First-principles data

Q: What does PBEsol+DMFT give for Co1 Si2 W1 Zr1 (I-4m2) (+1.5% biaxial strain in the (001) plane)?
A: The Sommerfeld coefficient γ is 19.685 mJ/(mol K²).